NiFe2Co in I4/mmm was studied in DFT (r2SCAN), where its net magnetic moment per f.u. equals 7.77 μB.
Within DFT (r2SCAN), Ac2H3As3O9 in Pnma is found to have a magnetic moment per formula unit of 0.00 μB.
Within r²SCAN+U, Pu2CaKBr8 in P2/m, #10 is found to have a net magnetic moment per f.u. of 11.00 μB.
Within vdW-DF-cx, galaxite (manganese(II) aluminate) (remark: in its own antiferromagnetic order) is found to have a net magnetisation of 0.00 μB per formula unit.